Crystal, Symmetry, Theory, Reflectance (450 nm) [%], Reflectance (550 nm) [%], Reflectance (633 nm) [%], Reflectance (650 nm) [%]
monoclinic Nb2WS6, "C2/m, no. 12", r²SCAN+rVV10, 35, 44, 42, 42
Ag6InSb, Pmm2, r2SCAN, 62, 67, 69, 69
cubic Ba2CaPdO6, "Fm-3m, no. 225", r2SCAN, 15, 12, 5, 4
rhombohedral La2Co, "R-3m, no. 166", r2SCAN, 56, 57, 55, 55
monoclinic Ba2Sn2S5, "C2/m, no. 12", r²SCAN+rVV10, 22, 41, 45, 45
cubic Ba2AgSn, "Fm-3m, no. 225", r2SCAN, 55, 48, 41, 42
monoclinic SrNi2Sn2, "C2/m, no. 12", r2SCAN, 37, 47, 53, 55
orthorhombic V3W2Si3, "Ibam, no. 72", r2SCAN, 51, 55, 57, 57
monoclinic Ag2Zn4Ga5, "C2/m, no. 12", r2SCAN, 80, 80, 79, 79
NiRhCuSn, F-43m, r2SCAN, 45, 50, 48, 49
ErV2Ga4, I4/mmm, r2SCAN, 54, 53, 51, 50
tetragonal Sr2RhPt3Ga4, "P-4m2, no. 115", r2SCAN, 53, 62, 62, 62